Simulation summary

## CuInTe2 [I-42d], In on Cu's site, in the growth that favours it most
r2SCAN+rVV10 with HSE06 band edges results
remark: further charges may be stable
formation energy (E_F = E_g/2): 1.07 eV